| Formula | Space group | Functional | Result |
|---|---|---|---|
| AlInP2 | #216 | GFN1-xTB (tight binding) | unit-cell volume 1524 Å³; number of atoms in the cell 64 |
| TaWV2Ge2 | P4mm | HSE06 | unit-cell volume (6 atoms) 88.20 Å³ |